Computed values

- orthorhombic Ca2NiGe (No. 63): r2SCAN meta-GGA unit-cell volume 343.2 Å³, number of formula units Z 4
- trigonal SiSn (No. 156): r2SCAN meta-GGA conventional cell volume 162.9 Å³, number of formula units Z 3